Computed values

With DFT-r2SCAN, we obtain for tetragonal SnP (tin phosphide) (P4/mmm) a 5s orbital population per Sn atom (occupied states) of 1.5, a band center ε_5s − EF of occupied Sn states of -6.84 eV, a 5p orbital population per Sn atom (occupied states) of 2.2, a band center ε_5p − EF of occupied Sn states of -3.76 eV, a 3p orbital population per P atom (occupied states) of 3.5 and a band center ε_3p − EF of occupied P states of -3.56 eV.

Calculations on triclinic TlGeBrF6 (P1) with DFT-r2SCAN yield a Vzz at the Tl nucleus of -15.3 ×10²¹ V/m², a quadrupole asymmetry parameter for thallium of 0.99, a Vzz at the Ge nucleus of -4.84 ×10²¹ V/m², a quadrupole asymmetry parameter for germanium of 0.55, a magnitude of the Ge quadrupole coupling constant of 22.9 MHz and a frequency of the uppermost Ge NQR line of 3.73 MHz.

Calculations on hexagonal intermetallic LaYPd4Al2 (P-6m2) with DFT-r2SCAN yield a Fermi-level DOS projected onto La 5d orbitals (per eV per La atom) of 0.68, a Fermi-level DOS projected onto La 4f orbitals (per eV per La atom) of 0.073, a Fermi-level DOS projected onto Y 4d orbitals (per eV per Y atom) of 0.49, a Fermi-level DOS projected onto Pd 4d orbitals (per eV per Pd atom) of 0.14 and a Fermi-level DOS projected onto Al 3p orbitals (per eV per Al atom) of 0.62.

With r²SCAN+U, we obtain for K3ZnMn2F9 (P-3m1) an electron band mass of 0.52 m₀.

Calculations on LiBiI4 (P2/m) with r²SCAN+rVV10 yield an in-plane me* of 0.33 m₀, an n-type DOS effective mass of 0.51 m₀, a conduction band effective density of states Nc at 300 K of 9.1e+18 per cm³, a ΔE to next CB of 0.58 eV, a hole effective mass of 0.96 m₀ and an in-plane mh* of 1.0 m₀.

With r²SCAN+rVV10, we obtain for orthorhombic HAsO2 (Pna2_1) a Vzz at the H nucleus of 3.02 ×10²¹ V/m², a quadrupole asymmetry parameter for hydrogen of 0.12, a magnitude of the H quadrupole coupling constant of 0.209 MHz, a frequency of the uppermost H NQR line of 0.163 MHz, a Vzz at the As nucleus of -28.8 ×10²¹ V/m² and a quadrupole asymmetry parameter for arsenic of 0.23.

Calculations on Mo2P2O11 (Cm) with r²SCAN+U yield a magnetic moment of 0.00 μ_B/atom.

Calculations on Na3Ca2TaO6 (C2/m) with DFT-r2SCAN yield a Vzz at the Ca nucleus of 2.89 ×10²¹ V/m², a quadrupole asymmetry parameter for calcium of 0.19, a magnitude of the Ca quadrupole coupling constant of 2.85 MHz, a frequency of the uppermost Ca NQR line of 0.609 MHz, a Vzz at the Ta nucleus of -5.54 ×10²¹ V/m² and a quadrupole asymmetry parameter for tantalum of 0.99.

Calculations on post-perovskite CaIrO3 with DFT-HSE06 yield a computed min. direct gap of 0.72 eV.

With Hartree-Fock, we obtain for tetragonal La2Mn2O3Te2 (I4/mmm) a wavenumber of the lowest-lying optical phonon at the Brillouin zone centre (negative if imaginary) of 19.75 cm-1.

Calculations on Ga0.8Ta0.2O1.7 in contact with InAs with r²SCAN with hybrid band edges (remark: a learned potential made the glass; this method failed its lab check) yield a CBO (insulator minus the semiconductor) of 2.05 eV and a VBO (barrier for holes from the semiconductor into the insulator) of 3.192 eV.

With DFT-r2SCAN, we obtain for monoclinic In2Al2PSbAs2 (Pm) a computed energy band gap of 1.03 eV.